First-principles data

BiSc3S6 [P21/m] was studied in r²SCAN, where its lowest energy change on exchanging the positions of two dissimilar atoms equals 0.59 eV.